Calculated properties

Task: estimate the SCAN result for CsCl-type rhodium aluminide.
Answer: conventional cell volume 26.17 Å³ and number of formula units Z 1